Computed values

With r2SCAN meta-GGA, we obtain for HfZrIn [I4mm] a bulk modulus K of 110 GPa.
With DFT (PBEsol), we obtain for Li$_4$CaP$_2$ [R-3m] a bulk modulus K of 47 GPa.
Calculations on Zr$_2$S$_3$Se [Pm] with vdW-DF3-opt1 yield a bulk modulus K of 37 GPa.
With r2SCAN meta-GGA, we obtain for RuIrGaGe [F-43m] a bulk modulus K of 238 GPa.
Calculations on VZnAl$_2$ [I4/mmm] with r2SCAN meta-GGA yield a bulk modulus K of 121 GPa.
With r²SCAN+U, we obtain for CaCo$_3$(CO$_3$)$_4$ [P1] a bulk modulus K of 120 GPa.
Calculations on Sr$_2$ZnInSn$_2$ [P6$_3$/mmc] with r2SCAN meta-GGA yield a bulk modulus K of 38 GPa.
With r2SCAN meta-GGA, we obtain for Mg$_6$Rh$_2$Ir [P-3m1] a bulk modulus K of 88 GPa.
With MACE-MPA-0 (machine-learned potential), we obtain for Zr2PdLi3Al2 [P3m1] a bulk modulus K of 46 GPa.
With r²SCAN+rVV10, we obtain for CaPbSe$_2$ [R-3m] a bulk modulus K of 54 GPa.
With r2SCAN meta-GGA, we obtain for TaZn12 [I4/mmm] a bulk modulus K of 116 GPa.
With r2SCAN meta-GGA, we obtain for Ba$_8$Sr$_2$Zn [Immm] a bulk modulus K of 10 GPa.